r²SCAN predicts that LiGaSe₂ in Pna2₁, #33 has a unit cell volume (Z = 4) of 375.5 Å³ and a volume per atom of 23.47 Å³.
PBEsol predicts that Zr3Si in Pm-3m has a conventional cell volume (4 atoms) of 77.14 Å³.
MACE-MPA-0 (machine-learned potential) gives LiCo₂IO₆ in R3, #146 (remark: doubtful: it relaxed to a cell whose proportions differ from the given one's by over 8%) a unit cell volume (hexagonal axes) of 345.0 Å³, a number of atoms in the cell of 30 and a volume per atom of 11.50 Å³.
r²SCAN gives La₁₁AgAl₆B₆₀ in P4/mmm, #123 a conventional cell volume of 874.4 Å³, a number of atoms in the cell of 78 and a volume per atom of 11.21 Å³.
r²SCAN gives Fe10Si6B in P-31m a cell volume V (17 atoms) of 183.9 Å³.
PBE predicts that Cs₆BiSb in P-6, #174 has a volume of the conventional unit cell (Z = 1) of 550.4 Å³ and a volume per atom of 68.80 Å³.
PET-MAD-S 1.6 (machine-learned potential) gives LiBaAs in P-6m2, #187 a conventional cell volume (3 atoms) of 81.79 Å³.
PET-MAD-S 1.6 (machine-learned potential) predicts that CaZn2As2 in P-3m1 has a cell volume of 104.2 Å³, a number of atoms in the cell of 5 and a volume per atom of 20.84 Å³.
LDA gives SnSi3 in Pmma a conventional cell volume of 179.2 Å³ and a number of formula units Z of 2.
MACE-MPA-0 (machine-learned potential) gives anatase HfO₂ in I4₁/amd, #141 a volume of the unit cell (Z = 4) of 171.0 Å³.
r²SCAN predicts that HfZr₂C in P-31m, #162 has a unit cell volume of 517.2 Å³ and a number of formula units Z of 7.
r2SCAN+rVV10 predicts that CeAg₂I₈ in C2/m, #12 has a volume of the conventional unit cell of 916.1 Å³ and a number of atoms in the cell of 22.
r²SCAN gives CaPdSb in P-6m2 a unit-cell volume (Z = 1) of 70.14 Å³.
SevenNet-l3i5 (machine-learned potential) predicts that η-AuSn₄ in Ccce, #68 has a unit cell volume (20 atoms) of 526.6 Å³.
PBEsol predicts that rutile NiF₂ in P4₂/mnm, #136 has a unit cell volume of 65.43 Å³ and a number of formula units Z of 2.
r²SCAN predicts that Ni₂SeS in P-6m2, #187 has a unit-cell volume of 181.3 Å³, a number of formula units Z of 3 and a volume per atom of 15.11 Å³.